Computed values

At the DFT-PBE level, Ca3NSb (Pm-3m) (+1.2% uniaxial strain along [001]) shows an energy difference ΔE with respect to the unstrained lattice of 1.131 meV atom⁻¹ and a uniaxial stress (tension positive) of 1.313 GPa.
At the PBEsol+DMFT at 600 K level, cubic magnesium thiochromite (No. 227) (double counting: following, kelvin: 600) shows a DMFT magnetic-ion character of the band-edge states (lesser of the two edge values, 0 if there is no gap or a broad band defines it) of 56 %.
According to DFT-PBEsol, trigonal BeZnS2 (beryllium zinc sulfide) (No. 156) has a c13 of 46.02 GPa, a c33 of 191.2 GPa, a c44 of 37.84 GPa, a Poisson's ratio (Hill) of 0.279, a speed of sound (longitudinal, polycrystalline) of 6.477 km/s and a polycrystalline transverse sound velocity of 3.588 km/s.
According to GW (G₀W₀@PBE), trigonal bismuth oxysulfide (No. 164) has a computed band gap E_g of 2.06 eV.
At the DFT (r2SCAN) level, C14 Laves phase LuOs2 shows a V/N of 17.3 Å³/atom.
At the DFT (r2SCAN) level, orthorhombic CuP3Si4 (No. 25) shows a ρ of 3.03 g/cc, an energy relative to the most stable decomposition products of 18 meV atom⁻¹, an E_coh per atom of 4.28 eV atom⁻¹ and an electronic DOS g(E_F) of 0.06 per eV per atom.
According to DFT (r2SCAN), NaCl-type strontium telluride has a ρ of 4.74 g/cc, an energy relative to the most stable decomposition products of -338 meV atom⁻¹ and an E_coh per atom of 4.07 eV atom⁻¹. In experiments on it, the density is 4.83 g/cm³ (rock-salt) and the cohesive energy is 165 kcal/mol.
At the DFT (r2SCAN) level, monoclinic intermetallic CeRu5Al4 (No. 12) (ISPIN = 1) shows a ρ of 8.63 g/cc, an E_coh per atom of 5.60 eV atom⁻¹ and an electronic DOS g(E_F) of 0.463 per eV per atom.
At the DFT (r2SCAN) level, orthorhombic ZnBe3O4 (zinc beryllium oxide) (No. 31) shows a ρ of 4.10 g/cc, an energy relative to the most stable decomposition products of 47 meV atom⁻¹ and an E_coh per atom of 5.62 eV atom⁻¹.
According to PET-OMAD-S (machine-learned potential), orthorhombic W2MoO9 (tungsten molybdenum oxide) (No. 65) has a frequency of the lowest Γ-point optical mode (negative values denote imaginary frequencies) of -306.2 cm⁻¹.
At the PET-OMAD-S (machine-learned potential) level, cubic LiCu2Si (lithium copper silicide) (No. 225) (remark: without LO-TO splitting) shows a highest-frequency Γ mode without LO–TO splitting of 440 cm⁻¹.
At the DFT (r2SCAN) level, tetragonal AsCa2O6Sc (No. 87) shows a heat of formation of -2.86 eV atom⁻¹.
According to r²SCAN+rVV10, orthorhombic NNa2O2V (No. 36) has a ρ of 2.84 g/cc, an energy relative to the most stable decomposition products of -9 meV atom⁻¹ and an E_coh per atom of 4.84 eV atom⁻¹.
According to DFT (r2SCAN), tetragonal ThOsGe3 (thorium osmium germanide) (No. 107) has a V/N of 19.7 Å³/atom.
At the DFT-PBEsol level, Zr2SnSb3 (P-4m2) shows a resistivity ρ at 300 K of 35.8 μΩ cm.
At the hybrid DFT (HSE06) level, trigonal CaGaGeH (No. 156) shows a computed minimum direct energy gap of 1.769 eV.